First-principles data

| Formula | Symmetry | Case | Method | Remark | Result |
|---|---|---|---|---|---|
| Ni2CuSn | Amm2 | - | DFT (PBEsol) | - | density of electronic states g(E) within roughly 0.4 eV on either side of the Fermi level 0.585 states/eV per atom |
| ZnxMg1−xTe (x = 0.3125)–CdS1−xTex (x = 0.75) heterointerface grown on CdTe(001) | - | - | HSE06+SOC | - | ΔE_c (CdS0.25Te0.75 relative to Zn0.3125Mg0.6875Te) -0.988 eV; ΔE_v (Zn0.3125Mg0.6875Te relative to CdS0.25Te0.75) -0.338 eV; computed band gap E_g of Zn0.3125Mg0.6875Te 2.386 eV; computed band gap E_g of CdS0.25Te0.75 1.060 eV |
| La5FePb3 | P63/mcm, no. 193 | - | r2SCAN meta-GGA | - | ρλ product along the least favorable axis 111 ×10⁻¹⁶ Ω m²; spin polarization of the current -66 % |
| ordered Ga0.25Al0.75As | P-43m, no. 215 | - | r2SCAN meta-GGA | - | bulk modulus B 75 GPa |
| Ce2Mo2C3 | C2/m, no. 12 | - | r2SCAN meta-GGA | - | band center ε_2p − E_F of occupied C states -3.33 eV |
| TaCu3Po4 | P-43m, no. 215 | (100) face | r²SCAN+rVV10 | may be polar | surface energy γ 0.60 J m-2 |
| GaSe2 | Pm, no. 6 | - | r²SCAN+rVV10 | - | B/G 2.27; longitudinal sound velocity v_L 2.81 km/s; shear sound velocity 1.48 km/s; average elastic wave velocity v_m 1.66 km/s; θ_D 168 K; minimum lattice thermal conductivity 0.37 W/m·K |
| BaCuZnGe2 | I-4m2, no. 119 | - | r2SCAN meta-GGA | - | mean Bader effective charge Q_B of Ba 1.23 e; mean Bader effective charge Q_B of Cu -0.11 e; mean Bader effective charge Q_B of Zn 0.16 e; mean Bader effective charge Q_B of Ge -0.64 e |
| EuSnTeO6 | P312, no. 149 | absolute temperature 600 K | r2SCAN meta-GGA | - | ω at 50% κ_ph accumulation 61 1/cm; ω at 90% κ_ph accumulation 168 1/cm |
| Pd2Sb | Cmc21 | - | DFT-LDA | - | bulk modulus B 165 GPa |
| SrCr4Se8 | R-3m, no. 166 | absolute temperature 600 K | r²SCAN+rVV10 | - | median group velocity of heat-carrying phonons along the direction of highest thermal conductivity 1.7 km/s; median relaxation time τ of the heat carriers in the direction of maximum thermal conductivity 6.1 ps |
| YRh2GeSi | I4mm, no. 107 | - | r2SCAN meta-GGA | - | intrinsic resistivity at 300 K 23.0 micro-ohm cm |
| Mg3NbIr4 | P4/mmm, no. 123 | - | r2SCAN meta-GGA | - | G-modulus 98.8 GPa; Young's modulus E 252 GPa; Poisson's ratio ν 0.28; density ρ 12.9 g/cc; bulk modulus 188 GPa; A_U 0.16 |
| Zr4C3 | R-3m, no. 166 | - | r2SCAN meta-GGA | - | volume per atom 15.0 Å³/atom |
| MgGa2Se4 | I-42m, no. 121 | - | DFT (PBEsol) | doubtful | ε_s 10.1 |
| In4C10F7 | P1, no. 1 | ISPIN = 1 | r²SCAN+rVV10 | - | density ρ 4.22 g/cc; cohesion energy 5.70 eV/atom |
| chalcopyrite BeSiN2 | I-42d | - | GW (G₀W₀@r²SCAN) | - | computed E_g 5.72 eV |
| AlSO2Cl3 | P-1 | - | HSE06 hybrid DFT | - | computed E_g 5.39 eV |
| Fe3Pt | P63/mmc, no. 194 | - | MEAM (force field) | - | G_H 58.59 GPa; E_Hill 160.1 GPa; elastic modulus C11 286.2 GPa; elastic modulus C12 177.8 GPa; elastic modulus C13 138.3 GPa; elastic modulus C33 319.8 GPa |
| Tl2H2S | C2/m, no. 12 | - | r²SCAN+rVV10 | - | centroid of the occupied S 3p PDOS (E_VBM = 0) -1.96 eV |
| C6N6O3 | P63/m | - | r2SCAN meta-GGA | doubtful: it includes the strain energy of another functional's geometry | formation enthalpy 0.05 eV/atom |
| Ga4AsP3 | P-43m | electrons | PBEsol on HSE06 bands | - | maximum phonon energy 47 meV |
| ordered BeSe0.5Te0.5 | I-42d, no. 122 | - | GFN1-xTB (tight binding) | - | lowest q = 0 optical phonon frequency ν_opt (minus sign if imaginary) 136.6 1/cm |
| RaPuCl6 | R-3, no. 148 | - | r²SCAN+U | - | energy above the convex hull 21 meV atom⁻¹; density ρ 4.15 g/cc |
| BaRu2O6 | P-31m, no. 162 | - | r2SCAN meta-GGA | - | rms thermal displacement of Ba atoms parallel to c at 298 K 0.081 angstrom; rms displacement of Ba perpendicular to c at 298 K 0.108 angstrom; rms thermal displacement of Ru atoms parallel to c at 298 K 0.086 angstrom; rms displacement of Ru perpendicular to c at 298 K 0.069 angstrom; rms thermal displacement of O atoms parallel to c at 298 K 0.108 angstrom; rms displacement of O perpendicular to c at 298 K 0.095 angstrom |
| GaSb | - | Ga(Sb)–Be(Ga) center | HSE06 hybrid DFT | - | (-/3-) CTL above the VBM 0.68 eV; (-/3-) CTL below the CBM 0.08 eV |
| AgGaS2 | Pna21 | Si on Ga's site, in the growth that favours it most | r²SCAN with HSE06 band edges | - | formation energy (charge +1, Fermi level at VBM) -0.79 eV; formation energy (charge 0, Fermi level at VBM) 1.56 eV; formation energy (charge -1, Fermi level at VBM) 4.18 eV |
| Fe2Pd6B | Fm-3m | - | r2SCAN meta-GGA | - | formation enthalpy -0.17 eV/atom |
| interface between crystalline MoTi and a-HfO2, with 4.5 interfacial O atoms per nm² | - | - | r2SCAN meta-GGA | a learned potential made the glass | metal work function after separation from the dielectric 4.973 eV; unrelaxed W_ad 3.754 J m-2 |
| FeV2TeSe5 | Cm, no. 8 | lattice fixed to that of FeV2TeS5 | rVV10 | - | density of electronic states g(E) within roughly 0.2 eV on either side of the Fermi level 0.554 states/eV per atom; near-E_F spin polarization -40.98 %; maximum site-projected spin moment 2.056 μB |
| A-type La2O3 | - | point defect V(O) | HSE06 hybrid DFT | a level of v_O(-1) may be missing | metastable (0/-) CTL above the VBM 5.07 eV; metastable (0/-) CTL below the CBM 0.24 eV; metastable (-/2-) CTL above the VBM 5.04 eV; metastable (-/2-) CTL below the CBM 0.26 eV |
| Ca3Mg2Au3 | P63/mcm, no. 193 | - | r2SCAN meta-GGA | - | partial DOS of Ca 3d states at E_F per eV and Ca atom 0.59; partial DOS of Au 5d states at E_F per eV and Au atom 0.042 |